- Sr8HfTi7O24 (I4mm), element: O: r2SCAN+U E_f(V_O) at the surface 5.85 eV